Crystal  Space group  Case  Functional  Site-averaged isomer shift δ_IS (rel. to Ir metal) [mm/s]
La8Ir5Ag  I-4  193Ir Mössbauer spectrum  r²SCAN  2.90
IrTiO4  Pc  iridium-193 Mössbauer spectra  r²SCAN  -1.07